1. Na2TlPuO6 (P21/c): r2SCAN meta-GGA electron effective mass 2.60 m_e
2. CrW$_{3}$O$_{12}$ (Cm), 5 GPa: r2SCAN meta-GGA (remark: doubtful) electron effective mass 1.63 m_e
3. La2MoTe3O12 (Pnma): r2SCAN meta-GGA electron effective mass 5.60 m_e
4. PNH$_{3}$F$_{5}$ (P2$_{1}$/c): r²SCAN+rVV10 electron effective mass 0.59 m_e
5. FeSnP$_{2}$O$_{8}$ (P2$_{1}$/m): r²SCAN+U electron effective mass 0.62 m_e
6. NbSr$_{3}$LiO$_{6}$ (R$\bar{3}$c): r2SCAN meta-GGA electron effective mass 1.50 m_e
7. KPO3NH3 (P21/c): r2SCAN meta-GGA electron effective mass 0.57 m_e
8. CuAuSeS3 (P21/m): r2SCAN meta-GGA electron effective mass 0.80 m_e
9. SrCaMgSbP (Cmc21): r²SCAN+rVV10 electron effective mass 0.39 m_e
10. Sc$_{2}$OS$_{2}$ (Cmc2$_{1}$): rVV10 electron effective mass 0.87 m_e
11. ZnK₂RbH₅ (I4/mcm): r2SCAN meta-GGA electron effective mass 0.71 m_e
12. Ag$_{4}$NaF$_{5}$ (I4/m): r2SCAN meta-GGA electron effective mass 0.60 m_e
13. ordered SnSe$_{0.5}$S$_{0.5}$ (Pm), superlattice with 1/1 periodicity: r²SCAN+rVV10 electron effective mass 0.19 m_e
14. ScGa$_{4}$YN$_{6}$ (P3m1): DFT (PBEsol) electron effective mass 0.22 m_e
15. Y$_{2}$Si$_{2}$Se$_{7}$ (C2/m): DFT-LDA (remark: doubtful: the gap is so narrow that the bands may be inverted) electron effective mass 0.29 m_e
16. Cs$_{3}$TeO$_{4}$Cl (P$\bar{4}$3m): r²SCAN+rVV10 electron effective mass 0.71 m_e
17. FeCsF$_{6}$ (R$\bar{3}$m): r2SCAN meta-GGA (remark: doubtful: two programs disagree under PBEsol) electron effective mass 6.16 m_e
18. In$_{3}$AsS$_{3}$ (Cm): r²SCAN+rVV10 electron effective mass 0.15 m_e
19. Al$_{4}$GaBP$_{6}$ (Cm), uniaxial ε_[010] = +3%, ε$_{⊥}$ = 0: HSE06 hybrid DFT electron effective mass 0.37 m_e
20. MoZr$_{2}$Ba$_{3}$O$_{9}$ (C2/m): r²SCAN+U electron effective mass 0.78 m_e
21. KAsHf$_{2}$O$_{6}$ (Amm2), 3 GPa: r2SCAN meta-GGA electron effective mass 1.22 m_e
22. CsNaZn2P2 (P-3m1): DFT-LDA electron effective mass 0.41 m_e
23. K$_{2}$PtI$_{6}$O$_{18}$ (R$\bar{3}$): r2SCAN meta-GGA electron effective mass 19.00 m_e
24. Ge4SSe2Te (C2/m): r2SCAN meta-GGA (remark: doubtful: the gap is so narrow that the bands may be inverted) electron effective mass 0.09 m_e
25. RhBe$_{2}$RbF$_{8}$ (R$\bar{3}$m): r2SCAN meta-GGA electron effective mass 17.00 m_e
26. MgTlRbCl$_{6}$ (P312): r²SCAN+rVV10 electron effective mass 1.20 m_e
27. KLuTe2 (R-3m): r²SCAN+rVV10 electron effective mass 0.46 m_e
28. C$_{2}$HCl$_{5}$ (Pnma): r²SCAN+D3(BJ) electron effective mass 1.79 m_e
29. TlSrSCl (R3m): r2SCAN meta-GGA (remark: doubtful) electron effective mass 1.17 m_e
30. C$_{14}$H$_{4}$Se$_{12}$ (P$\bar{1}$), constrained to the C$_{14}$H$_{4}$S$_{12}$ lattice: r²SCAN+D3(BJ)-ATM electron effective mass 1.74 m_e
31. ZnNdAsO (P4/nmm): r2SCAN meta-GGA electron effective mass 0.26 m_e
32. HfBaN$_{2}$ (P4/nmm): vdW-DF-cx (remark: doubtful) electron effective mass 0.27 m_e